Simulation summary

Crystal	Symmetry	Case	Theory	Result
MnGa2TeS3	P1	-	r2SCAN	band center ε_5s − E_VBM of occupied Te states -10.44 eV; Te 5p orbital occupancy per atom 4.4; band center ε_5p − E_VBM of occupied Te states -1.86 eV; S 3p orbital occupancy per atom 4.7; band center ε_3p − E_VBM of occupied S states -2.84 eV
NaNbO2	P63/mmc	electrons as charge carriers	HSE06 + spin-orbit coupling	maximum S²σ/τ at 300 K 27 ×10¹⁰ W/(m K² s); maximum S²σ/τ at 600 K 63 ×10¹⁰ W/(m K² s); maximum S²σ/τ at 900 K 92 ×10¹⁰ W/(m K² s)
ZnTeO4	Pnc2	-	r2SCAN	Zn 3d orbital occupancy per atom 9.9; band center ε_3d − E_VBM of occupied Zn states -4.21 eV; Te 5s orbital occupancy per atom 0.7; band center ε_5s − E_VBM of occupied Te states -10.32 eV; Te 5p orbital occupancy per atom 1.3; band center ε_5p − E_VBM of occupied Te states -6.21 eV
MgHfAg4	Cmmm	-	HSE03	mean atomic volume 18.3 Å3/atom